Computed values

We ran PBE on NiZnSb (F-43m) and found that its total magnetic moment per formula unit is 0.00 μB.
We ran PBEsol on InNbO3 (P2/c) and found that its net moment is 0.00 μB/formula unit.
When SrCoAs2O7 (P21/c, monoclinic) is calculated with r2SCAN+U, the net magnetic moment is 0.00 μB per formula unit.
When hP12-tungsten diboride is calculated with PBE, the total spin moment per formula unit is 0.00 μB.
We ran r2SCAN+U+rVV10 on CsCoCl3 (cesium trichlorocobaltate(II)) (P63/mmc, hexagonal) and found that its total spin moment is 0.00 μB per formula unit.
We ran LDA+U on TmCd3 (Pm-3m) (remark: another spin order may be lower) and found that its magnetic moment is 1.14 μB per formula unit.
When CaAgSF (P4/nmm, tetragonal) is calculated with r2SCAN, the total magnetic moment is 0.00 μB per formula unit.
We ran HSEsol on Ag2SnTe2 (P4/nmm, tetragonal) and found that its magnetic moment per formula unit is 0.00 μB.
We ran r2SCAN+rVV10 on Ba2Th2SbAs3 (R-3m) and found that its net magnetic moment is 0.00 μB per formula unit.
When CsCuF4 (I4/mcm) is calculated with PBE0, the net magnetic moment is 0.00 μB per formula unit.
We ran HSE06 on Mn4Ru2Al3Ga3 (I4/mmm, tetragonal) (remark: doubtful: it relaxed to a cell whose proportions differ from the given one's by over 8%; another spin order may be lower) and found that its net moment is 15.46 μB/formula unit.
When HfNbVTiO8 (Pmmm, orthorhombic) is calculated with PBE (remark: another spin order may be lower), the total magnetic moment per formula unit is 1.75 μB.
We ran r2SCAN on NbReB2 (Amm2, orthorhombic) and found that its net moment is 0.00 μB/formula unit.
When ScFe2Pd8 (C2/m) is calculated with r2SCAN, the magnetic moment is 7.85 μB per formula unit.
When Nb2CoAl4 (Cm, monoclinic) is calculated with r2SCAN (remark: another spin order may be lower), the magnetic moment is 1.52 μB per formula unit.
We ran r2SCAN+D4 on ZrNCl (zirconium chloronitride) (P4/nmm, tetragonal) and found that its magnetic moment is 0.00 μB/formula unit.
We ran r2SCAN on CaV2O6 (C2/m) and found that its magnetic moment is 0.00 μB per formula unit.
When ThSn2O4 (I4/mmm, tetragonal) is calculated with r2SCAN+rVV10, the magnetic moment is 0.00 μB per formula unit.
When Sc3HfH8 (Cmmm) is calculated with r2SCAN, the magnetic moment is 0.00 μB/formula unit.
We ran r2SCAN+rVV10 on Ta5Sn2Ge (I4/mcm, tetragonal) and found that its total spin moment is 0.00 μB/formula unit.
We ran vdW-DF-cx on Sr3CdFe2O6 (C2/m, monoclinic) (remark: another spin order may be lower) and found that its total magnetic moment is 6.11 μB/formula unit.
When K2Zn(CO3)2 (R-3m, rhombohedral) is calculated with r2SCAN+rVV10, the total magnetic moment per formula unit is 0.00 μB.
When MgMn (Pm-3m) is calculated with WC, the magnetic moment is 0.00 μB per formula unit.
We ran r2SCAN+rVV10 on YZr2Sn (Fm-3m, cubic) (remark: the magnetic order is undecided) and found that its total magnetic moment is 0.9 μB/formula unit.